Calculated properties

* Co6Ti5Zr [Cmmm, No. 65]: r2SCAN meta-GGA states at the Fermi level 0.57 per eV per atom
* Bi4Zn2Ba3 [C2/m, No. 12]: r²SCAN+rVV10 states at the Fermi level 0.44 per eV per atom
* Mo6W5Zr [Immm, No. 71]: r2SCAN meta-GGA states at the Fermi level 0.42 per eV per atom
* SnIn2AuBa [I4mm, No. 107]: r2SCAN meta-GGA states at the Fermi level 0.33 per eV per atom
* cubic Ti2C: r2SCAN meta-GGA states at the Fermi level 0.38 per eV per atom
* Rh5MnMg6 [Cmmm, No. 65]: r2SCAN meta-GGA states at the Fermi level 0.33 per eV per atom
* Zn2MgBaSi2 [P-3m1, No. 164]: r2SCAN meta-GGA states at the Fermi level 0.17 per eV per atom
* AgPdYCa [F-43m, No. 216]: r2SCAN meta-GGA states at the Fermi level 0.61 per eV per atom
* FeNb4Se8 [P63/mmc]: r2SCAN meta-GGA states at the Fermi level 0.41 per eV per atom
* PtSrSb2 [P21/m, No. 11]: r²SCAN+rVV10 states at the Fermi level 0.30 per eV per atom
* NbTi3O8 [P2/m, No. 10]: r²SCAN+U states at the Fermi level 0.32 per eV per atom
* Y8SiP3Te4 [R-3m, No. 166]: r²SCAN+rVV10 states at the Fermi level 0.34 per eV per atom
* Au12Ba [I4/mmm, No. 139]: r2SCAN meta-GGA states at the Fermi level 0.22 per eV per atom
* MgVRh2 [Fm-3m]: r2SCAN meta-GGA states at the Fermi level 0.70 per eV per atom
* TaMn2Na2Se6 [C2/m, No. 12]: r2SCAN meta-GGA states at the Fermi level 0.14 per eV per atom
* Mg8LaSr3 [R3m, No. 160]: r2SCAN meta-GGA states at the Fermi level 0.77 per eV per atom
* GaMg3Ba [P21/m, No. 11]: r2SCAN meta-GGA states at the Fermi level 0.54 per eV per atom
* ordered Ba0.5Sr0.5Sb2 [Pm, No. 6]: r²SCAN+rVV10 states at the Fermi level 0.060 per eV per atom
* Pt2MoSi3 [Pmc21, No. 26]: r2SCAN meta-GGA states at the Fermi level 0.18 per eV per atom
* Rh6CaAs4 [P-6m2, No. 187]: r2SCAN meta-GGA states at the Fermi level 0.47 per eV per atom
* Ag2SbTe2 [P-1]: r²SCAN+rVV10 states at the Fermi level 0.009 per eV per atom
* Al3InZn4Ba2 [P-4m2, No. 115]: r2SCAN meta-GGA states at the Fermi level 0.43 per eV per atom
* Al4WTi5 [P4/mmm, No. 123]: r2SCAN meta-GGA states at the Fermi level 0.52 per eV per atom
* Cd11Np [Pm-3m, No. 221]: r2SCAN meta-GGA states at the Fermi level 0.28 per eV per atom